Simulation summary

R-3c AlF3(01-12) on I-42d SiO2(001) was studied in r2SCAN+rVV10 with HSE06 band edges, where its valence offset (film less substrate) equals -1.53 eV and its conduction offset (film less substrate) equals 1.38 eV. C5BCl2MnO5 (space group Fdd2) (2 GPa) was studied in r2SCAN0, where its computed band gap equals 6.00 eV. Nb5WC3N3 (space group P3m1) was studied in r²SCAN, where its volume equals 11.0 Å³ per atom. RbCuPu2Se4 (space group Cmcm) was studied in r2SCAN+rVV10, where its formation energy equals -1.57 eV per atom. Sr2NiPaO6 (space group C2/m) was studied in r2SCAN+U, where its electrons per atom (filled shells, O 2p) equals 4.9 and its band centre from the valence band top (filled shells, O 2p) equals -2.70 eV. Within HSE, SrRuO3 (space group C2/c) is found to have a computed least direct gap of 1.14 eV. Within HSE, K10Mg4Ge4S17 (space group P-4b2) is found to have a net magnetic moment of 0.00 μB per atom. Within r²SCAN, MnNiZn (space group Imm2) is found to have a resistivity times mean free path along worst axis of 14.2 ×10⁻¹⁶ Ω m² and a spin polarisation of current of 78 %. HgRe2O8 (space group P-3) was studied in r2SCAN+rVV10, where its electrons per atom (filled shells, Hg 5d) equals 9.9, its band centre from the valence band top (filled shells, Hg 5d) equals -4.17 eV, its electrons per atom (filled shells, Re 5d) equals 3.9, its band centre from the valence band top (filled shells, Re 5d) equals -4.28 eV, its electrons per atom (filled shells, O 2p) equals 4.7 and its band centre from the valence band top (filled shells, O 2p) equals -2.21 eV. RuSeS (space group P213) was studied in DD-r2SCANH with spin-orbit coupling, where its excess of the least direct gap over the band gap by DD-r2SCANH equals 0.31 eV. a-SnO2-Ga2O3-In2O3 (molar ratio 56.1:26.6:17.3) was studied in r2SCAN with HSE06's shift (remark: a learned potential made the glass), where its refractive index at 633 nm equals 2.045. The 121Sb Mössbauer parameters of Mg5Al2Sb6 (space group Pbam) was studied in r2SCAN+rVV10, where its mean isomer shift against InSb equals 0.70 mm/s.